PBEsol gives BeZnTe2 (Pmc2_1, No. 26) a unit cell volume of 198.6 Å³ and a number of formula units Z of 2.
PBEsol predicts that Ba2ZrTiO6 (Fm-3m) has a cell volume V of 544.6 Å³ and a number of formula units Z of 4.
PBEsol gives HLuO2 (Pa-3, No. 205) a volume of the unit cell (16 atoms) of 159.7 Å³.
MACE-MPA-0 (machine-learned potential) gives ZrIrSi (Pnma, No. 62) a volume of the conventional unit cell of 196.3 Å³ and a number of atoms in the cell of 12.
r2SCAN gives TaFe4Cd (F-43m, No. 216) a cell volume (Z = 4) of 327.4 Å³.
r²SCAN+U gives KBaLaTi2ReO9 (Cm) a unit-cell volume (60 atoms) of 765.0 Å³.
PBEsol predicts that Ni2AuAl5 (P2, No. 3) has a volume of the conventional unit cell (Z = 1) of 111.5 Å³ and a volume per atom of 13.94 Å³.
r²SCAN+rVV10 gives AuSc2GeTe5 (P2/m) a unit cell volume (18 atoms) of 551.2 Å³.
rev-vdW-DF2 predicts that GaBP2 (P-6m2, No. 187) has a volume of the conventional unit cell of 82.56 Å³, a number of atoms in the cell of 4 and a volume per atom of 20.64 Å³.
r²SCAN+U predicts that RbCrO2 (R-3m, No. 166) has a unit cell volume (hexagonal axes) of 156.5 Å³ and a number of formula units Z of 3.
r²SCAN+rVV10 predicts that ThHSI (R3m, No. 160) has a volume of the unit cell (hexagonal axes) of 300.6 Å³ and a number of formula units Z of 3.
r²SCAN+rVV10 predicts that MgPb2S3 (Immm) has a volume of the unit cell of 281.3 Å³, a number of formula units Z of 2 and a volume per atom of 23.44 Å³.